Q: What does HSE06 give for the Sc_Ce-V_O associate in cubic CeO2 (remark: shallow levels aren't counted)?
A: The highest stable charge is 2 e.

Q: What does HSE06 give for the Si_B-Si_B associate in zinc blende BN (remark: shallow levels aren't counted)?
A: The highest stable charge is 2 e and the lowest stable charge is 0 e.

Task: estimate the HSE06 result for the O_As-V_Ga associate in zinc blende GaAs in F-43m, no. 216 (remark: shallow levels aren't counted).
Answer: highest stable charge 0 e and lowest stable charge -2 e

Task: estimate the HSE06 result for As on Si's site next to Si on C's site in 4H-SiC in P63mc (remark: As_Si–Si_C(+1) can rearrange into a lower defect; As_Si–Si_C can rearrange into a lower defect; shallow levels aren't counted).
Answer: highest stable charge 1 e

Q: What does HSE06 give for the S_Si-C_i associate in diamond cubic Si in Fd-3m, no. 227 (remark: S_Si–C_i can rearrange into a lower defect; shallow levels aren't counted)?
A: The highest stable charge is 1 e.

Q: What does HSE06 give for Ca on Al's site next to Zr on Al's site in wurtzite AlN in P63mc (remark: shallow levels aren't counted)?
A: The highest stable charge is 2 e and the lowest stable charge is -1 e.

Task: estimate the HSE06 result for La on Zr's site next to Sr on Hf's site in HfZrO4 in Pc (an ordered alloy) (remark: the host may rearrange around La_Zr–Sr_Hf(+2); shallow levels aren't counted).
Answer: highest stable charge 2 e

Q: What does HSE06 give for interstitial H in HfO2 in Pca21 (remark: shallow levels aren't counted)?
A: The highest stable charge is 1 e and the lowest stable charge is -1 e.

Task: estimate the HSE06 result for the V_As-H_i associate in c-BAs (remark: v_As–H_i can rearrange into a lower defect; shallow levels aren't counted).
Answer: highest stable charge 1 e

Task: estimate the HSE06 result for a V_Zn center in cubic ZnTe (remark: shallow levels aren't counted).
Answer: highest stable charge 0 e and lowest stable charge -2 e

Task: estimate the HSE06 result for F on O's site next to a vacancy of O in HfSiO4 in I41/amd (remark: shallow levels aren't counted).
Answer: highest stable charge 3 e and lowest stable charge -3 e

Q: What does HSE06 give for the Ga_Cd-V_Cd associate in zinc blende CdTe (remark: shallow levels aren't counted)?
A: The highest stable charge is 1 e and the lowest stable charge is -1 e.